Calculated properties

Q: What does r²SCAN+rVV10, harmonic, at constant volume give for Zr3Mo2S10 (P312)?
A: The harmonic heat capacity at 298 K by r2SCAN is 327 J/(mol K).